Simulation summary

1. chromic oxide [Pbcn, No. 60]: r2SCAN+U energy above hull 50 meV/atom, density 5.36 g/cm³; vs experiment: Cr2O3 (corundum, R-3c): density = 5.21 g/cm³
2. LiCuTe [F-43m]: HSE06 calculated band gap 2.0 eV
3. ordered HfCuGe$_{0.5}$Si$_{0.5}$As [P$\bar{4}$m2, No. 115]: r²SCAN bulk modulus 133 GPa
4. InSbSe$_{2}$ [R$\bar{3}$m, No. 166]: r2SCAN + spin-orbit coupling (remark: The undoped crystal's own electrons and holes change the coefficient by 10 μV/K or more up to 10²⁰ per cm³ at 300 K, up to 10²⁰ at 600 K and up to 10²⁰ at 900 K, and the second set's often at heavier doping and lower temperature too. Those values hang on the overlap, and on giving electrons and holes the same relaxation time. r2SCAN can close a real gap. HSE06 gives these bands no gap) undoped carriers of each sign (300 K) 3.3e+19 per cm³, undoped carriers of each sign (600 K) 6.4e+19 per cm³, undoped carriers of each sign (900 K) 1.2e+20 per cm³
5. HgCdTe2 [P3m1]: Boltzmann equation in r2SCAN share of the lattice thermal conductivity that is tunnelling between modes at 300 K by the Boltzmann equation in r2SCAN 5.95 %, ratio of the best direction's lattice thermal conductivity to the worst's at 300 K by the Boltzmann equation in r2SCAN 1.10, lattice thermal conductivity in its worst direction at 300 K by the Boltzmann equation in r2SCAN 1.04 W/(m K), mean width of the phonons, as a share of their frequency, at 300 K by the Boltzmann equation in r2SCAN 5.93 %, mean lattice thermal conductivity in r2SCAN at 300 K 1.11 W/(m K)
6. NiNa$_{2}$O$_{2}$ [Pnnm, No. 58], temperature: 300: Boltzmann equation in PET-MAD, on a structure that the potential relaxed and DFT didn't mean lattice thermal conductivity at 300 K by the Boltzmann equation in a learned potential 5.86 W/(m K), lattice thermal conductivity in its best direction at 300 K by the Boltzmann equation in a learned potential 12.27 W/(m K), lattice thermal conductivity in its worst direction at 300 K by the Boltzmann equation in a learned potential 2.44 W/(m K), ratio of the best direction's lattice thermal conductivity to the worst's at 300 K by the Boltzmann equation in a learned potential 5.04, mean lattice thermal conductivity with one isotope of each element at 300 K by the Boltzmann equation in a learned potential 5.91 W/(m K), mean width of the phonons, as a share of their frequency, at 300 K by the Boltzmann equation in a learned potential 3.07 %
7. hexagonal VB$_{2}$ (10$\bar{1}$2)/cubic TiN (100) stack: r2SCAN+rVV10 work of separation 3.49 J/m², shortest distance across 1.97 Å, contact potential 1.05 eV
8. keatite silicon dioxide, Si 2p level, reference: silicon, in space group 227: r²SCAN binding energy from the valence band top 100.05 eV, binding energy shift 1.26 eV, initial state part of the shift -1.56 eV, screening part of the shift 2.82 eV
9. ZnCuNiCa [R3m, No. 160]: r²SCAN nearest neighbours (Ni–Zn) 2.40 Å, nearest neighbours (Cu–Zn) 2.43 Å, nearest neighbours (Ca–Ni) 2.77 Å
10. NaInTi(PO4)2(SO4) [Cc]: r²SCAN density 3.29 g/cm³, energy above competing phases 41 meV/atom, cohesive energy 5.19 eV/atom
11. Pd$_{5}$Y$_{4}$La [P4/mmm, No. 123]: r²SCAN colour CIELAB (L*) 75, colour CIELAB (a*) 5, colour CIELAB (b*) 12, colour CIELAB (C*) 12
12. CuC$_{10}$N$_{2}$H$_{6}$Br$_{6}$ [P$\bar{1}$, No. 2]: HSE06 sizes of the largest moments within atomic spheres (Cu) 0.61 μB
13. In$_{5}$N$_{3}$As$_{2}$ [I4/mmm, No. 139]: r²SCAN formation energy 0.3 eV/atom
14. InY$_{4}$Te$_{3}$ [Cmmm, No. 65]: G0W0 from r2SCAN lifetime of electrons at 2 eV by G0W0 5.8 fs, inelastic mean free path of electrons at 2 eV by G0W0 2.3 nm, inelastic mean free path of electrons at 5 eV by G0W0 0.6 nm, lifetime of holes at 2 eV by G0W0 2.6 fs, inelastic mean free path of holes at 2 eV by G0W0 0.8 nm
15. Cu$_{2}$BiPrO$_{2}$Se$_{2}$ [P4mm, No. 99]: r²SCAN (remark: 4f levels left out) energy above hull 0.0 meV/atom, density 7.87 g/cm³, formation energy with spin-orbit coupling -1.372 eV/atom
16. Cs2TlLaO4 [I-4]: r2SCAN+rVV10 energy above hull 82 meV/atom, cohesive energy 4.38 eV/atom, density 6.07 g/cm³, formation energy with spin-orbit coupling -1.930 eV/atom
17. ordered Si$_{0.5}$Ge$_{0.5}$ [P6$_{3}$mc, No. 186], biaxially strained by +0.5% in the (10$\bar{1}$0) plane: Tersoff (force field) lowest optical phonon at the zone centre (negative if imaginary) 86.84 cm⁻¹
18. C$_{9}$H$_{8}$Br$_{2}$O$_{3}$ [P2$_{1}$, No. 4]: r2SCAN+rVV10 energy above hull 345 meV/atom, cohesive energy 4.71 eV/atom, density 2.27 g/cm³
19. Hg$_{2}$Na [P6/mmm, No. 191]: r²SCAN plasma frequency 6.41 eV, rms Fermi velocity 11.0 ×10⁵ m/s, resistivity times mean free path 13.6 ×10⁻¹⁶ Ω m², lowest plasma frequency 5.86 eV, highest plasma frequency 7.38 eV, resistivity times mean free path along best axis 10.9 ×10⁻¹⁶ Ω m²
20. Zr2N2Te [P63/mmc], at 10 GPa: HSE06 lowest optical phonon at the zone centre (negative if imaginary) 81.83 cm⁻¹
21. InCu$_{5}$ [P$\bar{6}$2m, No. 189]: HISS calculated band gap 0.0 eV
22. MoNb$_{3}$Se$_{8}$ [Pm, No. 6]: r2SCAN+rVV10 electrons per atom (filled shells, Nb 4d) 4.1, electrons per atom (filled shells, Mo 4d) 5.2, band centre from the Fermi level (filled shells, Mo 4d) -2.70 eV, electrons per atom (filled shells, Se 4p) 4.3, band centre from the Fermi level (filled shells, Se 4p) -3.02 eV
23. perovskite-type Mn$_{4}$C: r²SCAN (remark: doubtful; without LO-TO splitting) highest zone-center phonon frequency 623 cm-1
24. ordered Cd$_{0.5}$Zn$_{0.5}$Te [R3m, No. 160], Te-on-Zn antisite: HSE06 (remark: further charges may be stable) transition level above valence band (+2/+1) 0.02 eV, transition level below conduction band (+2/+1) 1.67 eV, transition level above valence band (+1/0) 0.33 eV, transition level below conduction band (+1/0) 1.36 eV, transition level above valence band (0/-2) 1.28 eV, transition level below conduction band (0/-2) 0.41 eV
25. Ba2SnBi2 [Cmc21]: r2SCAN+rVV10 electron density of states mass 0.98 m_e, effective density of conduction states at 300 K 2.4e+19 per cm³, distance to the next conduction band 0.00 eV, hole mass 0.22 m_e, hole density of states mass 0.42 m_e, effective density of valence states at 300 K 6.9e+18 per cm³
26. ordered Ba$_{0.5}$Sr$_{0.5}$GaAl [P4mm, No. 99]: r²SCAN lattice constant a 4.445 Å, lattice constant c 8.040 Å, density 4.373 g/cm³, mean distance to the nearest neighbour 2.913 Å
27. Bi2O2(SO3) [P1]: r²SCAN electron density of states mass 1.7 m_e, effective density of conduction states at 300 K 5.6e+19 per cm³, distance to the next conduction band 0.60 eV, hole mass 1.0 m_e, hole density of states mass 1.2 m_e, effective density of valence states at 300 K 3.4e+19 per cm³
28. ordered In$_{0.25}$Al$_{0.75}$P$_{0.75}$Sb$_{0.25}$ [Pmm2, No. 25], uniaxially strained by +2% along [001]: rev-vdW-DF2 (remark: doubtful) hole mass (harmonic mean over directions) 0.239 m_e
29. SnPtS$_{4}$ [P2/m, No. 10], T = 600 K: r2SCAN+rVV10 median free path (heat carriers) 51 nm, median speed (heat carriers) 3.0 km/s, median lifetime (heat carriers) 13 ps
30. GeIrTe [P2$_{1}$3, No. 198]: r2SCAN+rVV10 formation energy -0.2 eV/atom
31. BiSAt [P2$_{1}$/m, No. 11]: r2SCAN+rVV10 band centre from the valence band top (filled shells, At 6p) -1.44 eV
32. FePd6Te [P4/mmm]: r²SCAN plasma frequency 3.35 eV, rms Fermi velocity 2.80 ×10⁵ m/s, resistivity times mean free path 14.8 ×10⁻¹⁶ Ω m², lowest plasma frequency 3.02 eV, highest plasma frequency 3.51 eV, resistivity times mean free path along best axis 13.6 ×10⁻¹⁶ Ω m²